Computed values

We ran r2SCAN on La5V3O7S6 (Pmmn) and found that its cell volume V is 701.8 Å³, its number of atoms in the cell is 42 and its volume per atom is 16.71 Å³.
When CdZn3Te2Se2 (No. 38) is calculated with PBEsol, the cell volume V is 424.0 Å³, the number of atoms in the cell is 16 and the volume per atom is 26.50 Å³.
When VFe2Al (Fm-3m) is calculated with PBEsol, the cell volume V is 179.4 Å³ and the number of atoms in the cell is 16.
We ran r²SCAN-L on 4H hexagonal Ag and found that its cell volume V is 71.04 Å³ and its number of atoms in the cell is 4.
When RbCu4P3 (No. 166) is calculated with LDA, the cell volume V (hexagonal axes) is 406.7 Å³, the number of formula units Z is 3 and the volume per atom is 16.95 Å³.
We ran r2SCAN on Sr2Mg5Si3 (P4mm) and found that its cell volume V (Z = 1) is 240.3 Å³ and its volume per atom is 24.03 Å³.
We ran r2SCAN on Ta2N3F (No. 12) and found that its cell volume V is 331.9 Å³ and its number of formula units Z is 4.
We ran PBE on CsB2F7 (P-421m) and found that its cell volume V is 363.8 Å³ and its number of formula units Z is 2.
When Ca3Mg4Cu2 (No. 12) is calculated with r2SCAN, the cell volume V (18 atoms) is 463.1 Å³ and the volume per atom is 25.73 Å³.
We ran r2SCAN on Y2IrSi (Amm2) and found that its cell volume V is 175.9 Å³, its number of atoms in the cell is 8 and its volume per atom is 21.99 Å³.
When K2Pb2O3 (No. 199) is calculated with PBEsol, the cell volume V (Z = 4) is 594.1 Å³.
We ran LDA on TiV3 (Fm-3m) and found that its cell volume V is 212.7 Å³ and its number of atoms in the cell is 16.
We ran PBEsol on BaIn2Te4 (No. 125) and found that its cell volume V is 507.3 Å³ and its number of atoms in the cell is 14.
We ran SCAN on YSi2 (No. 191) and found that its cell volume V is 56.88 Å³ and its number of atoms in the cell is 3.
We ran r2SCAN on PaTi2Si2C (No. 123) and found that its cell volume V is 94.14 Å³ and its number of formula units Z is 1.
We ran PBEsol on NaCdP (No. 194) and found that its cell volume V is 133.8 Å³, its number of formula units Z is 2 and its volume per atom is 22.29 Å³.